Ag4Sc3Ge2Si2 in Immm by r²SCAN -> CIELAB lightness L* 77, CIELAB red-green coordinate a* 1, b* coordinate in CIELAB colour space 1, chroma (C*_ab) 1
Zn2Au4MgBa in R-3m by r²SCAN -> CIELAB lightness L* 85, CIELAB red-green coordinate a* 10, b* coordinate in CIELAB colour space 2, chroma (C*_ab) 10
SnNb3Ta4 in P4/mmm by r²SCAN -> CIELAB lightness L* 78, CIELAB red-green coordinate a* 3, b* coordinate in CIELAB colour space 5, chroma (C*_ab) 6
Y5RuAg4 in P4/mmm by r²SCAN -> CIELAB lightness L* 74, CIELAB red-green coordinate a* 1, b* coordinate in CIELAB colour space 12, chroma (C*_ab) 12
Ni8SiB2 in C2/m by r²SCAN -> CIELAB lightness L* 80, CIELAB red-green coordinate a* 1, b* coordinate in CIELAB colour space 6, chroma (C*_ab) 6
Zn7PdBa2 in P-4m2 by r²SCAN -> CIELAB lightness L* 84, CIELAB red-green coordinate a* 2, b* coordinate in CIELAB colour space 4, chroma (C*_ab) 4
Sc2K2Sb2S in I4/mmm by r²SCAN+rVV10 -> CIELAB lightness L* 65, CIELAB red-green coordinate a* -2, b* coordinate in CIELAB colour space -8, chroma (C*_ab) 8
InTa3 in P4/mmm by r²SCAN -> CIELAB lightness L* 76, CIELAB red-green coordinate a* 4, b* coordinate in CIELAB colour space -1, chroma (C*_ab) 4
Zn5Mg2 in Ibam by r²SCAN -> CIELAB lightness L* 92, CIELAB red-green coordinate a* -2, b* coordinate in CIELAB colour space 0.00, chroma (C*_ab) 2
NbPdSn in P63/mmc by r²SCAN -> CIELAB lightness L* 73, CIELAB red-green coordinate a* -1, b* coordinate in CIELAB colour space -1, chroma (C*_ab) 2
Nb2MnRh3 in Cmmm by r²SCAN -> CIELAB lightness L* 82, CIELAB red-green coordinate a* 0.00, b* coordinate in CIELAB colour space 0.00, chroma (C*_ab) 0.00
Sc3CBi in Cmcm by r²SCAN -> CIELAB lightness L* 70, CIELAB red-green coordinate a* -1, b* coordinate in CIELAB colour space -1, chroma (C*_ab) 2